r2SCANh gives In2Ga3Sb5 (I-4m2) a unit-cell volume (20 atoms) of 620.7 Å³.
PET-OMat-S (machine-learned potential) predicts that CsRbMg2Br3I3 (P-6m2) has a unit cell volume (10 atoms) of 394.6 Å³.
GFN1-xTB (tight binding) predicts that Sn4Si3Ge5 (Cm) has a unit cell volume of 626.9 Å³ and a number of formula units Z of 2.
r²SCAN predicts that alpha-Mg has a cell volume V (2 atoms) of 44.81 Å³ and a volume per atom of 22.40 Å³.
GGA-PBEsol predicts that Al₃NPAs (Cm) (remark: doubtful: it relaxed to a cell whose proportions differ from the given one's by over 8%) has a unit cell volume (Z = 2) of 204.7 Å³.
HSE predicts that PdGe (P2₁3) has a volume of the unit cell of 125.0 Å³ and a number of atoms in the cell of 8.
MACE-MPA-0 (machine-learned potential) gives CuGa₂Te₄ (Aem2) a cell volume V (28 atoms) of 851.3 Å³ and a volume per atom of 30.40 Å³.
r2SCAN+rVV10 predicts that Zr₂RhNiCu₂Al₂ (P4̄m2) has a unit cell volume (Z = 1) of 118.6 Å³.
r²SCAN gives MgCr₂Se₄ (Fd3̄m) a unit-cell volume of 1231 Å³ and a number of formula units Z of 8.
r²SCAN predicts that rocksalt GeS has a volume of the unit cell (Z = 4) of 155.8 Å³ and a volume per atom of 19.47 Å³.
GFN1-xTB (tight binding) gives Ga₄P₃As (Cm) a conventional cell volume of 364.9 Å³ and a number of formula units Z of 2.
MACE-MPA-0 (machine-learned potential) predicts that gamma-Ti₃O₅ (C2/c) has a unit cell volume of 347.1 Å³, a number of atoms in the cell of 32 and a volume per atom of 10.85 Å³.
r²SCAN gives CaCoIrSi₂ (I4̄m2) a volume of the conventional unit cell (10 atoms) of 158.1 Å³.
r2SCAN+rVV10 predicts that Cd₃Zn₂Se₄S (Imm2) has a volume of the unit cell of 503.8 Å³ and a number of formula units Z of 2.
GGA-PBEsol predicts that cubic spinel ZnIn₂O₄ has a conventional cell volume (Z = 8) of 713.1 Å³.
optB88-vdW predicts that Sn₃GeSe₄ (Pm) has a unit cell volume of 224.0 Å³, a number of formula units Z of 1 and a volume per atom of 27.99 Å³.
r²SCAN predicts that YSO (Cmce) has a unit-cell volume of 398.2 Å³ and a number of atoms in the cell of 24.
r2SCAN+SOC predicts that Ti2Mo5 (I4/mmm) has a volume of the unit cell (14 atoms) of 218.9 Å³.
r²SCAN gives Ba₈Sn₂Sb (C2/m) a volume of the unit cell of 1051 Å³ and a number of atoms in the cell of 22.
r²SCAN gives MnIn₂GaO₆ (P6̄m2) a volume of the conventional unit cell of 115.2 Å³ and a number of formula units Z of 1.
HSE predicts that MgHfPd2 (Cmmm) has a unit cell volume of 140.6 Å³ and a number of atoms in the cell of 8.
PBE+U gives EuIr₂Ga₂ (P4/nmm) a conventional cell volume of 192.7 Å³ and a number of atoms in the cell of 10.
GGA-PBE gives Ti₃InN₄ (Pm3̄m) a volume of the conventional unit cell of 84.65 Å³, a number of formula units Z of 1 and a volume per atom of 10.58 Å³.
HSE predicts that tolovkite (IrSbS) (P2₁3) has a unit cell volume (Z = 4) of 219.9 Å³ and a volume per atom of 18.33 Å³.